Computed values

Q: What does r2SCAN+rVV10 give for La₈Ge₃AsTe₄ (R-3m)?
A: The volume-normalised absorption cross-section of a small spherical particle in water over 400–700 nm is 12 μm²/μm³ and the volume-normalised absorption cross-section of a small spherical particle in water over 700–1350 nm is 5.8 μm²/μm³.

Q: What does DFT-r2SCAN give for ordered Mg₀.₇₅Hg₀.₂₅S (P-43m) (T/K = 300)?
A: The median mean free path of heat-carrying phonons is 20 nm, the median vg (heat carriers) is 2.4 km s⁻¹ and the median relaxation time of heat-carrying phonons is 6.7 ps.

Q: What does DFT-r2SCAN give for Ti4GaAl5 (P4/m)?
A: The electric field gradient (EFG) Vzz at titanium nuclei is -2.85 ×10²¹ V/m², the EFG asymmetry (Ti) is 0.84, the absolute value of the nuclear quadrupole coupling constant of titanium is 17.0 MHz, the highest pure quadrupole resonance frequency of titanium is 3.37 MHz, the electric field gradient (EFG) Vzz at gallium nuclei is 8.47 ×10²¹ V/m² and the EFG asymmetry (Ga) is 0.00.

Task: estimate the DFT-r2SCAN result for Ba₂La₄CuPtO₁₀ (Cmmm).
Answer: atomic volume 15.5 Å^3/atom

Q: What does DFT-r2SCAN give for Y₃HfP₄ (Cmmm)?
A: The interband ε2 at 3 eV is 11 and the interband ε2 at 5 eV is 9.4.

Task: estimate the r2SCAN+U result for Ba₂LaWO₆ (C2/m).
Answer: net magnetic moment μ 0.00 μ_B/atom

Q: What does DFT-HSE06 give for CrOF (P2₁/m)?
A: The largest magnitude of the magnetisation integrated over one Cr-centred atomic sphere is 2.48 μB.

Task: estimate the DFT-r2SCAN result for Rh₅Al₃ (Cmmm) (+2% equibiaxial strain in (010)).
Answer: distance from Rh to its farthest first-shell neighbor 3.250 angstrom and perpendicular strain ε⊥ along the (010) normal -1.810 %

Task: estimate the DFT-HSE06 result for the point defect Br_O in c-In₂O₃ (remark: further charges may be stable).
Answer: (+/0) CTL above the VBM 2.57 eV and (+/0) CTL below the CBM 0.03 eV

Q: What does DFT-r2SCAN give for Ce₂Rh₃Si₅ (Ibam)?
A: The bulk modulus B0 is 139 GPa.

Task: estimate the DFT-r2SCAN result for Zr₅FeZn₄ (P4/mmm).
Answer: heat of formation -0.27 eV per atom

Q: What does DFT-r2SCAN give for CoRhPt (I4mm)?
A: The per-atom electron population of the occupied Co(3d) states is 7.6, the mean energy of the filled cobalt 3d states measured from the Fermi level is -3.09 eV, the per-atom electron population of the occupied Rh(4d) states is 8.3, the mean energy of the filled rhodium 4d states measured from the Fermi level is -2.83 eV, the per-atom electron population of the occupied Pt(5d) states is 9.0 and the mean energy of the filled platinum 5d states measured from the Fermi level is -3.66 eV.

Q: What does DFT-r2SCAN give for stannite-type Cu₂HgGeS₄?
A: The one-dimensional r.m.s. amplitude of vibration of copper atoms at 0 K is 0.054 angstrom, the one-dimensional r.m.s. amplitude of vibration of mercury atoms at 0 K is 0.044 angstrom, the one-dimensional r.m.s. amplitude of vibration of germanium atoms at 0 K is 0.041 angstrom and the one-dimensional r.m.s. amplitude of vibration of sulfur atoms at 0 K is 0.050 angstrom.

Q: What does r2SCAN+rVV10 give for SrAg₂SnSe₂S₂ (C2)?
A: The absolute value of the nuclear quadrupole coupling constant of sulfur is 18.7 MHz and the highest pure quadrupole resonance frequency of sulfur is 10.1 MHz.

Q: What does DFT-PBEsol give for ScPt₂Ga (I-4m2)?
A: The directionally averaged resistivity–mean free path product is 14.07 10⁻¹⁶ Ω m², the (ρλ)_ab is 12.64 10⁻¹⁶ Ω m², the product of resistivity and electron mean free path along the c direction is 18.18 10⁻¹⁶ Ω m², the Poisson's ratio (Hill) is 0.390, the vL (polycrystal) is 4.159 km s⁻¹ and the speed of sound (shear waves, polycrystal) is 1.768 km s⁻¹.

Q: What does DFT-r2SCAN give for La₆BO₆N₃ (Cmcm)?
A: The heat of formation is -2.91 eV per atom.

Q: What does DFT-r2SCAN give for Sc3VO (P4/mmm)?
A: The interband ε2 at 0.5 eV is 33, the interband ε2 at 0.75 eV is 25, the interband ε2 at 1 eV is 19, the interband ε2 at 1.25 eV is 18, the interband ε2 at 1.5 eV is 17 and the interband ε2 at 2 eV is 15.

Q: What does DFT-r2SCAN give for Ca₂LaAu₂ (Pmmn)?
A: The volume-normalised absorption cross-section of a small spherical particle in water over 400–700 nm is 46 μm²/μm³ and the volume-normalised absorption cross-section of a small spherical particle in water over 700–1350 nm is 6.5 μm²/μm³.

Task: estimate the r2SCAN+rVV10 with HSE06 band edges result for cubic Ge(100) on a cubic ErNiSb(100) substrate (remark: 4f levels left out).
Answer: barrier height for holes going from Ge to ErNiSb 0.16 eV and barrier height for electrons going from ErNiSb to Ge 0.44 eV

Task: estimate the DFT-r2SCAN result for NaNpF₅ (C2/c).
Answer: valence-band separation Ev1 − Ev2 within the VBM spin channel 0.00 eV

Task: estimate the r2SCAN+U result for Mg₃₀MnNbO₃₂ (P4/mmm).
Answer: heat of formation -2.94 eV per atom

Task: estimate the MACE-MPA-0 (machine-learned potential) result for InSb-IV (Cmcm) (remark: doubtful: it relaxed to a cell whose proportions differ from the given one's by over 8%).
Answer: heat of formation -0.01 eV per atom
Experiment gives InSb (cubic, F-43m) a formation enthalpy of -30.5 kJ/mol (298 K).

Q: What does r2SCAN+rVV10 give for Sb₂B₄O₈(C₂O₄) (P2₁/c)?
A: The atomic volume is 12.9 Å^3/atom.

Q: What does r2SCAN+rVV10 give for the ordered Mg₀.₅Cd₀.₅Te₀.₂₅Se₀.₇₅ (001) surface (C2) (terminated by a half layer of Se over Mg, from the bulk band edges)?
A: The surface EA is 4.45 eV.